Computed values

compound	space group	theory	remark	result
2H-WTe2	P63/mmc	HSE06 + SOC	-	undoped conductivity over relaxation time (600 K) 0.00092 ×10¹⁸ per Ω m s; undoped conductivity over relaxation time (900 K) 0.038 ×10¹⁸ per Ω m s
Sr2MgBi2	Cmc2_1, #36	HSE06 + SOC	-	undoped conductivity over relaxation time (300 K) 8.2e-05 ×10¹⁸ per Ω m s; undoped conductivity over relaxation time (600 K) 0.022 ×10¹⁸ per Ω m s; undoped conductivity over relaxation time (900 K) 0.20 ×10¹⁸ per Ω m s
AgGe2As3	Cc, #9	r²SCAN + SOC	The undoped crystal's own electrons and holes change the coefficient by 10 μV/K or more up to 10²⁰ per cm³ at 300 K, up to 10²⁰ at 600 K and up to 10²¹ at 900 K, and the second set's often at heavier doping and lower temperature too. Those values, of which some even have their sign reversed, hang on the overlap, and on giving electrons and holes the same relaxation time. r2SCAN can close a real gap. HSE06 gives these bands no gap	undoped conductivity over relaxation time (300 K) 21 ×10¹⁸ per Ω m s; undoped conductivity over relaxation time (600 K) 24 ×10¹⁸ per Ω m s; undoped conductivity over relaxation time (900 K) 28 ×10¹⁸ per Ω m s
ZrSnTe	P4/nmm	r²SCAN + SOC	The undoped crystal's own electrons and holes change the coefficient by 10 μV/K or more up to 10²⁰ per cm³ at 300 K, up to 10²¹ at 600 K and up to 10²¹ at 900 K, and the second set's often at heavier doping and lower temperature too. Those values hang on the overlap, and on giving electrons and holes the same relaxation time. r2SCAN can close a real gap. HSE06 gives these bands no gap	undoped conductivity over relaxation time (a, 300 K) 120 ×10¹⁸ per Ω m s; undoped conductivity over relaxation time (a, 600 K) 170 ×10¹⁸ per Ω m s; undoped conductivity over relaxation time (a, 900 K) 200 ×10¹⁸ per Ω m s; undoped conductivity over relaxation time (c, 300 K) 12 ×10¹⁸ per Ω m s; undoped conductivity over relaxation time (c, 600 K) 14 ×10¹⁸ per Ω m s; undoped conductivity over relaxation time (c, 900 K) 16 ×10¹⁸ per Ω m s